Calculated properties

r2SCAN meta-GGA run on BiO₆SrTa [P3̄1c] finished: n-type DOS effective mass = 1.0 m₀, conduction band effective density of states Nc at room temperature = 2.7e+19 cm⁻³, energy of the next conduction band above the lowest one = 0.00 eV, hole effective mass mp* = 6.3 m₀, hole density-of-states effective mass = 10 m₀, valence-band effective DOS at room temperature = 7.9e+20 cm⁻³
r2SCAN meta-GGA run on AgGa₅Mg₂ [I4/mmm] finished: cell volume per atom = 18.4 Å³/atom
r2SCAN+rVV10 run on S₄Sb₂Sr [P2₁/c] finished: mean Bader atomic volume of strontium = 19.4 Å3, mean Bader atomic volume of antimony = 21.8 Å3, mean Bader atomic volume of sulfur = 28.3 Å3
r2SCAN meta-GGA run on CCaNi₃Zn [P6/mmm] finished: optical absorption per unit volume of a small spherical particle in water between 400 and 700 nm = 18 μm²/μm³, optical absorption per unit volume of a small spherical particle in water between 700 and 1350 nm = 6.6 μm²/μm³
r2SCAN+rVV10 run on AgInSe2 [R-3m], Co substituting for Ag, 1 in 7 finished: ΔE_sub = 1.29 eV
r2SCAN+rVV10 run on Rb₂Te₃U [C2/m] finished: energy above the hull (EAH) = 6 meV per atom, E_coh = 3.74 eV/atom, D_calc = 5.44 g cm⁻³, formation enthalpy with spin-orbit coupling = -1.203 eV/atom
SevenNet-l3i5 (machine-learned potential) run on AuGeZn [F4̄3m] finished: G_VRH = 2.76 GPa, Young's modulus (Voigt–Reuss–Hill average) = 8.18 GPa, elastic modulus C11 = 81.91 GPa, elastic modulus C12 = 79.26 GPa, elastic modulus C44 = 4.49 GPa, Voigt-Reuss-Hill Poisson ratio ν_VRH = 0.483
r2SCAN meta-GGA run on O₇RuSnSr₃ [I4mm] finished: 2p orbital population per O atom (occupied states) = 5.2, occupied O 2p band centre relative to EF = -3.80 eV
r2SCAN meta-GGA run on GdIn3 [Pm-3m] finished: average vacancy-set energy = 0.78 eV
r2SCAN meta-GGA run on RhZr₄ [Cc] finished: electronic density of states at the Fermi level N(EF) = 0.91 per eV per atom
r2SCAN meta-GGA run on Au₅V [Cmmm] finished: bulk modulus B = 147 GPa
HISS run on Cl₄CsCu₂Tl [I222], (010) surface, d_slab = 7.9 Å finished: calculated E_gap = 5.14 eV
r2SCAN meta-GGA run on Ni₂SnTi [P6₃/mmc] finished: optical absorption per unit volume of a small spherical particle in water between 400 and 700 nm = 10 μm²/μm³, optical absorption per unit volume of a small spherical particle in water between 700 and 1350 nm = 4.0 μm²/μm³
r2SCAN+U run on Cd₂NpO₆Y [R3] finished: calculated E_gap = 1.81 eV
r2SCAN+rVV10 run on cubic magnesium sulfide (100)/cubic SiC₂N₄(110) interface finished: ideal work of separation (W_sep) = 0.626 J/m2, closest atomic contact across the interface = 2.09 Å, potential step due to the interface dipole = -0.471 eV
r2SCAN+rVV10 run on La₂Rb₂S₆U [C2/m] finished: principal component of the electric field gradient at the rubidium site = -4.28 ×10²¹ V/m², asymmetry parameter of the electric field gradient at Rb = 0.12, Rb quadrupolar coupling constant CQ (absolute value) = 13.8 MHz, highest Rb NQR frequency = 6.92 MHz, principal component of the electric field gradient at the lanthanum site = 8.34 ×10²¹ V/m², asymmetry parameter of the electric field gradient at La = 0.02